DFT results

[MACE-MPA-0 (machine-learned potential)] NbV₂TiO₈ (space group Cmmm), under biaxial strain of +2.4% in the (100) plane: strain energy = 15.67 meV atom⁻¹, avg. in-plane stress (+ = tension) = 9.057 GPa